## hexagonal CaAs (#189), H(i) defect, at the defect's most favorable μ limit
r²SCAN+rVV10 with HSE06 band edges results
defect formation energy at the valence band maximum (q = +1): 1.28 eV
defect formation energy at the valence band maximum (q = 0): 0.81 eV
defect formation energy at the valence band maximum (q = -1): 0.86 eV

## wurtzite InP, Va(In) defect, at the defect's most favorable μ limit
r²SCAN+rVV10 with HSE06 band edges results
defect formation energy at the valence band maximum (q = +1): 2.17 eV
defect formation energy at the valence band maximum (q = 0): 3.09 eV
defect formation energy at the valence band maximum (q = -2): 5.26 eV
defect formation energy at the valence band maximum (q = -3): 6.04 eV

## fergusonite LaNbO4 (#15), Va(O) defect, at (0.15, 0.29, 0.66), Wyckoff 8f, defect E_form minimized over allowed chemical potentials
r²SCAN with HSE06 band edges results
remark: further charges may be stable
defect formation energy at the valence band maximum (q = +2): -5.53 eV
defect formation energy at the valence band maximum (q = +1): -1.88 eV
defect formation energy at the valence band maximum (q = 0): 1.98 eV

## trigonal CaZn2As2 (#164), Zn(As) defect, at the defect's most favorable μ limit
r²SCAN with HSE06 band edges results
defect formation energy at the valence band maximum (q = +1): 1.86 eV
defect formation energy at the valence band maximum (q = 0): 2.18 eV
defect formation energy at the valence band maximum (q = -1): 2.74 eV
defect formation energy at the valence band maximum (q = -2): 3.66 eV
defect formation energy at the valence band maximum (q = -3): 4.88 eV